Pt$_2$CuIn (space group P4/mmm) was studied in r2SCAN meta-GGA, where its first moment of the normalized platinum partial phonon density of states equals 104 cm-1, its first moment of the normalized copper partial phonon density of states equals 141 cm-1 and its first moment of the normalized indium partial phonon density of states equals 146 cm-1. Within HSE06 with spin–orbit coupling, LaCoAl$_4$ (space group Pmma) is found to have an intrinsic Seebeck coefficient at 300 K with DOS scattering of 35 μV/K, an intrinsic Seebeck coefficient at 600 K with DOS scattering of 47 μV/K and an intrinsic Seebeck coefficient at 900 K with DOS scattering of 54 μV/K. SbN$_2$H$_6$F$_5$ (space group Pnma) was studied in r²SCAN+rVV10, where its H 1s orbital occupancy per atom equals 0.4, its centre of gravity of the occupied H 1s states with respect to the top of the valence band equals -7.45 eV, its F 2p orbital occupancy per atom equals 5.6 and its centre of gravity of the occupied F 2p states with respect to the top of the valence band equals -3.02 eV. Within r2SCAN meta-GGA, InGaAsP (space group R3m) is found to have a bulk modulus B of 68 GPa. Within r2SCAN meta-GGA, Ba$_2$Au$_3$InAl$_4$ (space group P-4m2) is found to have a volume per atom of 23 Å³ per atom. Within r²SCAN+rVV10, the P-3m1 HfS$_2$ (0001)/F-43m ZnS (111)A interface is found to have a separation work of 0.389 J m⁻², a smallest cross-interface atomic separation of 2.75 angstrom and an interfacial dipole energy of -0.435 eV. Within r2SCAN meta-GGA, Sc3BO6 (space group Cmc21) is found to have a vibrational contribution to the free energy at 50 K of 84 meV per atom, a vibrational contribution to the free energy at 100 K of 83 meV per atom, a vibrational contribution to the free energy at 200 K of 78 meV per atom, a vibrational contribution to the free energy at 298 K of 67 meV per atom, a vibrational contribution to the free energy at 600 K of 0.0 meV per atom and a vibrational contribution to the free energy at 1000 K of -141 meV per atom. LaPd4Te2 (space group P42/mnm) was studied in r2SCAN meta-GGA, where its bulk modulus B equals 113 GPa. Within HSE06 hybrid DFT, Rb$_2$LaCeSe$_4$ (space group P2/m) is found to have a theoretical min. direct gap of 3.01 eV. SrAgPt$_2$Sn (space group I-4m2) was studied in PET-MAD-S 1.6 (machine-learned potential), where its polycrystalline shear modulus in the Voigt-Reuss-Hill approximation equals 22.46 GPa, its Young's modulus (Voigt–Reuss–Hill average) equals 62.29 GPa, its second-order elastic constant C$_{11}$ equals 107.4 GPa, its second-order elastic constant C$_{12}$ equals 69.48 GPa, its second-order elastic constant C$_{13}$ equals 87.04 GPa and its second-order elastic constant C$_{33}$ equals 149.1 GPa. Within rSCAN, PdCo3GeSi3 (space group R3) (at 10 GPa) is found to have a D(E) averaged from about 0.2 eV below to about 0.2 eV above E$_F$ of 0.407 states/eV per atom. Within r2SCAN meta-GGA, Sn$_2$Si$_3$ (space group Imm2) (under 6 GPa) is found to have a d$_{max}$ from Si to its first coordination shell of 2.530 angstrom and a ΔV/V$_0$ of -7.166 %.